HSE06+SOC run on BaPdAs2 (Cmcm) finished: undoped Seebeck coefficient (c, 300 K) = -7 μV/K, undoped Seebeck coefficient (c, 600 K) = -13 μV/K, undoped Seebeck coefficient (c, 900 K) = -20 μV/K
r2SCAN+rVV10 run on Cs2Rb2ZnAs2 (cesium rubidium zinc arsenide) (R-3m, no. 166) finished: rms displacement at 298 K (As, c) = 0.158 Å, rms displacement at 298 K (As, perpendicular to c) = 0.183 Å
r2SCAN run on CaY2Rh2 (P4/mbm) finished: field gradient Vzz (Rh) = 0.92 ×10²¹ V/m², field gradient's asymmetry (Rh) = 0.73
HSE06 run on CeRuS3 (cerium ruthenium sulfide) (Pnma, no. 62) finished: calculated band gap = 1.04 eV
r2SCAN+rVV10 run on Tl3Dy3HfS8 (thallium dysprosium hafnium sulfide) (R-3m, no. 166) finished: nearest neighbours (Hf–S) = 2.58 Å, nearest neighbours (Dy–S) = 2.71 Å, nearest neighbours (Tl–S) = 3.18 Å
r2SCAN+rVV10 run on Ca7SCl12 (R-3, no. 148) finished: electron mass (in the ab plane) = 0.93 m_e, electron mass (along c) = 1.1 m_e
r2SCAN run on cesium hexafluorohafnate (Cs2HfF6) (P-3m1, no. 164) finished: rms displacement along one axis at 0 K (Cs) = 0.048 Å, rms displacement along one axis at 0 K (Hf) = 0.037 Å, rms displacement along one axis at 0 K (F) = 0.076 Å
r2SCAN run on Sr2FeRh2 intermetallic (C2/c, no. 15) finished: plasma frequency = 2.32 eV, rms Fermi velocity = 3.24 ×10⁵ m/s, resistivity times mean free path = 31.8 ×10⁻¹⁶ Ω m², lowest plasma frequency = 1.35 eV, highest plasma frequency = 2.73 eV, resistivity times mean free path along best axis = 23.7 ×10⁻¹⁶ Ω m²